{"compound": "actinium iron silicide (AcFe₉Si₄)", "space_group": "R-3m", "method": "r2SCAN meta-GGA", "remark": "the magnetic order is undecided", "total spin moment per formula unit [μB]": 0.00}
{"compound": "Co₄Ni₆CuRu intermetallic", "space_group": "I4/mmm", "method": "DFT-LDA", "remark": "another spin order may be lower", "magnetic moment [μB per formula unit]": 11.20}
{"compound": "lanthanum cobalt boride (LaCo₄B₄)", "space_group": "P4₂/n", "method": "r2SCAN meta-GGA", "magnetic moment [μB/formula unit]": 0.00}
{"compound": "SrNiAg intermetallic", "space_group": "P2₁/m", "method": "r2SCAN meta-GGA", "remark": "the magnetic order is undecided", "magnetic moment [μB per formula unit]": 0.61}
{"compound": "KSc2InTe4", "space_group": "R-3m", "method": "HSEsol", "net moment [μB/formula unit]": 0.00}
{"compound": "HfSbTe", "space_group": "C2/m", "method": "HSE06 hybrid DFT", "net magnetic moment [μB/formula unit]": 0.00}
{"compound": "silver plutonium bromide (Ag₅PuBr₁₂)", "space_group": "C2/m", "method": "r2SCAN+rVV10", "total magnetic moment [μB per formula unit]": 0.00}
{"compound": "Sr3GeN", "space_group": "Pnma", "method": "r2SCAN meta-GGA", "total magnetic moment [μB per formula unit]": 0.00}